DFT results

monoclinic Ga<sub>4</sub>O<sub>8</sub>Ti (space group C2/m), Ga vacancy, 4i site, fractional coordinates 0.46, 0, 0.29, growth regime where this defect forms most readily by r²SCAN with HSE06 band edges → formation energy (E<sub>F</sub> = E<sub>g</sub>/2) 3.07 eV
cubic AlRu<sub>2</sub>Sb (space group Fm-3m) by DFT-r2SCAN → CIE 1976 lightness 73, a* (CIELAB colour) -1, b* -4, CIELAB chroma C* 4
monoclinic AlFrTe<sub>2</sub> (space group C2/c) by r²SCAN+rVV10 → EFG V<sub>zz</sub> (Te) -26.3 ×10²¹ V/m², electric field gradient asymmetry η at the tellurium nucleus 0.23
olivine magnesium orthosilicate, interstitial Si, in the growth regime where the defect forms most readily by r²SCAN with HSE06 band edges (remark: further charges may be stable) → formation energy (E<sub>F</sub> = E<sub>g</sub>/2) 4.29 eV
KFeTc2O8 (space group C2/m) by r²SCAN+U → ⟨q<sub>Bader</sub>⟩(K) 0.89 e, ⟨q<sub>Bader</sub>⟩(Fe) 1.64 e, ⟨q<sub>Bader</sub>⟩(Tc) 2.50 e, ⟨q<sub>Bader</sub>⟩(O) -0.94 e
triclinic Ni<sub>7</sub>PtSi<sub>8</sub> (space group P-1), for T = 300 K by DFT-r2SCAN → percentage ratio of third-order to harmonic forces under classical thermal sampling 17, percentage share of four-phonon interactions in the scattering of heat-conducting phonons 2
KNaAl2Sb8 (space group Pm) by strained cells' levels (r²SCAN, without spin-orbit coupling) → conduction-band deformation potential 3.8 eV
Zr2TiO6 (space group P21/c) by DFT-r2SCAN → density ρ 5.39 g/cc, ΔE vs. competing phases 36 meV atom⁻¹, cohesive energy per atom 7.25 eV per atom
monoclinic Ba<sub>2</sub>O<sub>6</sub>PuYb (space group C2/m) by DFT-r2SCAN → convex hull distance ΔE<sub>hull</sub> 0.0 meV atom⁻¹, cohesive energy per atom 5.91 eV per atom, density ρ 8.19 g/cc
orthorhombic Ni<sub>2</sub>Sn<sub>3</sub>Y<sub>2</sub> (space group Cmcm) by DFT-r2SCAN → absorption cross section per unit volume of a small sphere in water from 400 to 700 nm 14 μm²/μm³, absorption cross section per unit volume of a small sphere in water from 700 to 1350 nm 5.2 μm²/μm³
tetragonal AlHgInSe<sub>4</sub> (space group I-4) by r²SCAN+rVV10 → E<sub>form</sub> -0.69 eV per atom
Al3GaSb2Bi2 (space group Fmm2), -3% uniaxial strain along [010], other dimensions held by DFT-HSE06 → calculated E<sub>g</sub> 0.75 eV
orthorhombic Br<sub>3</sub>ClCs<sub>2</sub>I<sub>2</sub>Sn (space group Fmm2) by DFT-r2SCAN (remark: doubtful) → hole conductivity effective mass (directional harmonic mean) 1.014 m₀
orthorhombic AlRb<sub>2</sub>Sb<sub>2</sub>Tl (space group Ibam) by r²SCAN+rVV10 shifted to the HSE06 gap → calculated energy difference ΔE (absorption onset minus band gap) 0.81 eV, photon energy at which the direct absorption coefficient reaches 10 μm⁻¹ 1.96 eV, α<sub>direct</sub> at λ = 589 nm 30 per μm, ideal PCE at 0.5 μm absorber thickness (direct transitions only) 4.8 %
wurtzite aluminum nitride, Ce atom occupying an Al lattice site by DFT-HSE06 → (+/0) CTL above the VBM 2.57 eV, (+/0) CTL below the CBM 3.03 eV
CoAuSe2 (space group R-3m) by DFT-r2SCAN → ε<sub>2</sub>^inter(3 eV) 8.6, ε<sub>2</sub>^inter(5 eV) 7.7